First-principles data

## UPd₅Al₂ (space group I4/mmm, tetragonal)
DFT (r2SCAN) results
volume of the conventional unit cell: 257.8 Å³
number of formula units Z: 2
volume per atom: 16.11 Å³

## Pd₃Te₂ (space group Pnn2, orthorhombic)
r²SCAN+rVV10 results
volume of the conventional unit cell: 213.6 Å³
number of atoms in the cell: 10

## AlBP₂ (space group P4̄m2, tetragonal)
PBE+D3 results
unit-cell volume: 63.09 Å³
number of atoms in the cell: 4
volume per atom: 15.77 Å³

## H₂TaNbO₆ (space group R3̄, rhombohedral)
DFT (LDA) results
conventional cell volume (hexagonal axes): 261.8 Å³
number of formula units Z: 3